Computed values

1. SrPtIn4 (Pmma): r²SCAN energy above hull 59 meV/atom, cohesive energy 3.40 eV/atom, states at Fermi level 0.35 per eV per atom, unenhanced Sommerfeld coefficient 4.92 mJ/(mol K²), density 8.28 g/cm³, formation energy with spin-orbit coupling -0.549 eV/atom
2. Ca₂CuZn₂Sb₃ (P6₃/mmc): r2SCAN+rVV10 energy above hull 0.0 meV/atom, cohesive energy 3.18 eV/atom, states at Fermi level 0.01 per eV per atom, unenhanced Sommerfeld coefficient 0.16 mJ/(mol K²), density 5.47 g/cm³, formation energy with spin-orbit coupling -0.642 eV/atom
3. Ca₂Ni₄RhSb₃ (P4̄m2): r²SCAN energy above hull 77 meV/atom, cohesive energy 4.07 eV/atom, states at Fermi level 0.79 per eV per atom, unenhanced Sommerfeld coefficient 18.6 mJ/(mol K²), density 7.05 g/cm³, formation energy with spin-orbit coupling -0.479 eV/atom
4. La₂RhCu (P2₁/m): r²SCAN energy above hull 16 meV/atom, cohesive energy 4.79 eV/atom, states at Fermi level 0.74 per eV per atom, unenhanced Sommerfeld coefficient 7.00 mJ/(mol K²), density 7.57 g/cm³
5. BaCo₂GeAs (I4mm): r²SCAN energy above hull 90 meV/atom, cohesive energy 4.13 eV/atom, states at Fermi level 0.50 per eV per atom, unenhanced Sommerfeld coefficient 5.90 mJ/(mol K²), density 6.71 g/cm³
6. Hf₈AgZn₃ (P4/mmm): r²SCAN energy above hull 0.0 meV/atom, cohesive energy 5.03 eV/atom, states at Fermi level 0.60 per eV per atom, unenhanced Sommerfeld coefficient 16.8 mJ/(mol K²), density 12.13 g/cm³, formation energy with spin-orbit coupling -0.179 eV/atom
7. Ba2Ni3Ge2 (Pmma): r²SCAN energy above hull 93 meV/atom, cohesive energy 4.06 eV/atom, states at Fermi level 0.61 per eV per atom, unenhanced Sommerfeld coefficient 10.08 mJ/(mol K²), density 6.63 g/cm³
8. Ca₆Ag₅Au (Cmmm): r²SCAN energy above hull 28 meV/atom, cohesive energy 2.89 eV/atom, states at Fermi level 0.80 per eV per atom, unenhanced Sommerfeld coefficient 22.6 mJ/(mol K²), density 5.47 g/cm³, formation energy with spin-orbit coupling -0.372 eV/atom
9. Zr₂GeSi (P2₁/m): r²SCAN energy above hull 16 meV/atom, cohesive energy 5.89 eV/atom, states at Fermi level 0.24 per eV per atom, unenhanced Sommerfeld coefficient 2.28 mJ/(mol K²), density 6.47 g/cm³
10. Y₂GeTe (R3̄m): r2SCAN+rVV10 energy above hull 0.0 meV/atom, cohesive energy 5.24 eV/atom, states at Fermi level 0.11 per eV per atom, unenhanced Sommerfeld coefficient 1.00 mJ/(mol K²), density 5.72 g/cm³, formation energy with spin-orbit coupling -1.427 eV/atom
11. Ba2Zn3Ga4Al (P-4m2): r²SCAN energy above hull 22 meV/atom, cohesive energy 2.74 eV/atom, states at Fermi level 0.34 per eV per atom, unenhanced Sommerfeld coefficient 8.0 mJ/(mol K²), density 5.86 g/cm³
12. CaLa₃Cu₂ (Pmc2₁): r²SCAN energy above hull 28 meV/atom, cohesive energy 3.69 eV/atom, states at Fermi level 0.95 per eV per atom, unenhanced Sommerfeld coefficient 13.44 mJ/(mol K²), density 5.73 g/cm³
13. YPd₇ (Fm3̄m): r²SCAN energy above hull 0.0 meV/atom, cohesive energy 4.55 eV/atom, states at Fermi level 0.90 per eV per atom, unenhanced Sommerfeld coefficient 16.96 mJ/(mol K²), density 10.84 g/cm³
14. YGa₂Ge (P4/mmm): r²SCAN energy above hull 90 meV/atom, cohesive energy 3.91 eV/atom, states at Fermi level 0.39 per eV per atom, unenhanced Sommerfeld coefficient 3.68 mJ/(mol K²), density 6.43 g/cm³
15. TaNbGaC (P3̄m1): r²SCAN energy above hull 11 meV/atom, cohesive energy 6.80 eV/atom, states at Fermi level 0.39 per eV per atom, unenhanced Sommerfeld coefficient 3.68 mJ/(mol K²), density 10.32 g/cm³, formation energy with spin-orbit coupling -0.593 eV/atom
16. La₄AgGa₁₂ (Im3̄m): r²SCAN energy above hull 88 meV/atom, cohesive energy 3.66 eV/atom, states at Fermi level 0.35 per eV per atom, unenhanced Sommerfeld coefficient 13.9 mJ/(mol K²), density 6.94 g/cm³